Simulation summary

Task: estimate the OFR2 result for CaPd4Ga6 (P-6m2).
Answer: volume of the conventional unit cell (11 atoms) 183.7 Å³

Q: What does PET-OMat-S (machine-learned potential) give for trigonal Li2CuCl3 (P-3m1)?
A: The cell volume V (Z = 1) is 101.5 Å³ and the volume per atom is 16.91 Å³.

Q: What does r²SCAN give for Li2PtH4 (I4/mmm)?
A: The conventional cell volume is 268.5 Å³ and the number of atoms in the cell is 28.

Q: What does LDA give for WCoAl (P3112)?
A: The cell volume (9 atoms) is 115.8 Å³.

Task: estimate the GGA-PBEsol result for monoclinic CdP4 (P2_1/c).
Answer: cell volume V (Z = 2) 200.7 Å³ and volume per atom 20.07 Å³

Q: What does r²SCAN+rVV10 give for monoclinic As4SeS4 (C2/c)?
A: The unit cell volume is 944.6 Å³ and the number of formula units Z is 4.

Q: What does GGA-PBEsol give for monoclinic Cu2NiSiO4 (P2/m)?
A: The volume of the unit cell (8 atoms) is 79.21 Å³.

Q: What does r²SCAN give for anatase TiO2 (I41/amd)?
A: The volume of the conventional unit cell (Z = 4) is 137.5 Å³.

Task: estimate the r²SCAN result for orthorhombic Zr2PdN (Cmcm).
Answer: cell volume V (16 atoms) 247.4 Å³

Task: estimate the r²SCAN result for orthorhombic La2Mg3In4 (Cmce).
Answer: cell volume V 954.0 Å³ and number of formula units Z 4

Task: estimate the r²SCAN result for Ag3ZnIn (P-1).
Answer: cell volume V (10 atoms) 177.1 Å³

Task: estimate the r²SCAN+rVV10 result for orthorhombic KCeUS4 (Imma).
Answer: volume of the unit cell (Z = 4) 866.6 Å³